First-principles data

Crystal	Symmetry	Case	Functional	Remark	Result	experiment
ScRuCuIn	Pmmm	-	r²SCAN	-	CIELAB lightness L* 75; redness (a*) 0.00; CIELAB b* 2; CIELAB chroma C* 2	-
monoclinic Rh2ScZr6	C2/m	-	r²SCAN	metallic, and in good metals electrons carry most of the heat	K/G 2.19; longitudinal sound velocity v_L 4.74 km/s; shear wave velocity 2.53 km/s; average sound velocity 2.83 km/s; Debye temperature 307 K; minimum lattice thermal conductivity 0.73 W/m-K	-
ScWTcOs	F-43m	-	r²SCAN	-	CIELAB lightness L* 82; redness (a*) -1; CIELAB b* -3; CIELAB chroma C* 3	-
tetragonal AgMn2Ta3	P4/mmm	-	PBEsol	-	electronic DOS in a window of about ±0.2 eV centered on the Fermi energy 0.683 states/eV per atom; modulus of rigidity (Hill average) 82.17 GPa; isotropic Young's modulus in the Voigt–Reuss–Hill (VRH) scheme 218.2 GPa; C11 373.3 GPa; C12 134.2 GPa; C13 154.2 GPa	-
orthorhombic GeNb5	Cmmm	-	r²SCAN	-	resistivity ρ at 300 K 47.0 μΩ cm	-
orthorhombic P5Sc4Zr	Immm	-	r²SCAN	-	mean atomic volume 18.7 Å3/atom	-
monoclinic PdSc2Si3	Cm	-	r²SCAN	-	reflectance at 450 nm 52 %; reflectance at 550 nm 52 %; reflectance at 633 nm 53 %; reflectance at 650 nm 54 %	-
rutile molybdenum dioxide	-	+1.2% shear, axes [110] and [001]	vdW-DF	doubtful: the run may have ended in a false, metastable or unconverged electronic or spin state	electronic DOS in a window of about ±0.2 eV centered on the Fermi energy 1.315 states/eV per atom; max. atomic spin moment m_s 0.000 μB	-
Zr2Rh on GaN(0001)	-	-	r²SCAN with HSE06 band edges	this method failed its lab check	n-type barrier height 1.75 eV; p-type barrier height 1.41 eV	-
tetragonal Co4In	I4/m	-	r²SCAN	-	ε_1 at 633 nm -6.7; imaginary relative permittivity (2nk) at 633 nm 17	-
monoclinic PaS4Sb	C2/m	-	r²SCAN+rVV10	-	energy of exfoliation 15.3 meV Å⁻²; layer exfoliation energy (ΔE_exf) 70 meV atom⁻¹; exfoliation energy from a more stable stacking 15.8 meV Å⁻²	-
tetragonal Ca2Cu3PtSn4	P-4m2	-	r²SCAN	-	bare Drude plasma energy 5.52 eV; smallest principal value of unscreened ħω_p 3.96 eV; lowest plasmon energy ħω_pl 12.38 eV; −ε′/ε″ (633 nm) 0.90; total solar absorptance of an opaque surface 34 %; visible light transmission (VLT) through a 10 nm film 43 %	-
Hf6TiSb2	P-62m	-	r²SCAN	-	unsigned quadrupole coupling constant (QCC) of Sb 19.3 MHz; maximum antimony nuclear quadrupole resonance (NQR) frequency 5.78 MHz	-
melt-quenched amorphous Si0.55Al0.34Mg0.11O1.72	-	-	r²SCAN+rVV10	a learned potential made the glass	⟨Z*⟩ of Al 2.69 e; ⟨Z*⟩ of Mg 2.03 e; ⟨Z*⟩ of O -1.67 e; ⟨Z*⟩ of Si 3.15 e	-
melt-quenched amorphous Zn0.4Sn0.31Al0.19Ga0.1O1.45	-	-	r²SCAN+rVV10	a learned potential made the glass; this method failed its lab check; its conductivities tend to be low	diffuson thermal conductivity (Allen-Feldman) at room temperature 0.813 W/m-K; thermal diffusivity (300 K) 0.315 mm²/s	-
monoclinic As4HfPd4Ti2	Pm	-	r²SCAN + SOC	The undoped crystal's own electrons and holes change the coefficient by 10 μV/K or more up to 10²⁰ per cm³ at 300 K, up to 10²¹ at 600 K and up to 10²¹ at 900 K, and the second set's often at heavier doping and lower temperature too. Those values, of which some even have their sign reversed, hang on the overlap, and on giving electrons and holes the same relaxation time. r2SCAN can close a real gap. HSE06 gives these bands no gap	intrinsic thermopower at room temperature -4 μV/K; intrinsic thermopower at 600 K 12 μV/K; intrinsic thermopower at 900 K 27 μV/K	-
Cu(001) coating on Sn-terminated Zr2SnC(0001)	-	-	r²SCAN+rVV10	-	W_sep 2.64 J/m²; W_ad (capped at 2γ_metal) 2.64 J/m²; Young–Dupré contact angle 72.2 °; interfacial distance 2.20 Å	-
Kr	Fm-3m	at 4 GPa	HSE06+D3	-	CBM effective mass 0.38 m₀	Kr (solid, Fm-3m) at ambient pressure: electron mass = 0.5 m_e (from Wannier series of methyl iodide impurity, impurity absorption spectra)
monoclinic H2MnO8Se2	P21/c	-	HSE06	-	largest magnitude of the magnetisation integrated over one Mn-centred atomic sphere 4.26 μB	-
Ge8Se7S	P-1	Ga on Ge's site, site 2i at 0.35 0.46 0.12	r²SCAN+rVV10 with HSE06 band edges	-	trap level E_t − E_v (+/0) 0.30 eV; trap depth E_c − E_t (+/0) 1.11 eV; trap level E_t − E_v (0/-) 0.42 eV; trap depth E_c − E_t (0/-) 0.99 eV	-
orthorhombic BaCu6Ge2S8	Pbcm	point defect N_S, Wyckoff position 4d (0.42, 0.77, 0.25), growth conditions most favorable for the defect	r²SCAN with HSE06 band edges	further charges may be stable	formation energy (E_F = E_g/2) 2.06 eV	-
monoclinic O7Si2VZr	C2	AFM, alternating (001) planes	r²SCAN	-	mass per unit volume 4.001 g cm⁻³; mean nearest-neighbor separation 1.711 Å	-
rhombohedral CuGePSe	R3m	(10-11) face, outermost layer half a layer of Ge, subsurface P	r²SCAN	-	work function φ 5.32 eV	-
Ba5CaMg6	Immm	-	r²SCAN	-	elastic constant C44 17.3 GPa; elastic constant C55 4.1 GPa; elastic constant C66 16.7 GPa	-